First-principles data

Formula & Space group & Theory & Vibrational entropy (50 K) [J/(mol K)] & Vibrational entropy (100 K) [J/(mol K)] & Vibrational entropy (200 K) [J/(mol K)] & Vibrational entropy (298 K) [J/(mol K)] & Vibrational entropy (600 K) [J/(mol K)] & Vibrational entropy (1000 K) [J/(mol K)] \\
\hline
BaBrMnO2 & Cmcm & r2SCAN+U & 22.0 & 58.0 & 112.5 & 152.0 & 231.0 & 292.5 \\
L10 MnPt & - & r²SCAN & 6.4 & 23.0 & 50.4 & 68.8 & 102.6 & 127.8 \\
AuF5Mg & P-1 & r²SCAN & 19.6 & 55.3 & 122.5 & 175.0 & 284.2 & 370.3 \\
CHo2N2O2 & P-3m1 & r²SCAN & 9.8 & 36.4 & 91.7 & 137.2 & 235.9 & 317.8 \\